MoMnCo6 [No. 187]; PBEsol (remark: doubtful); unit-cell volume: 85.48 Å³; number of formula units Z: 1; volume per atom: 10.69 Å³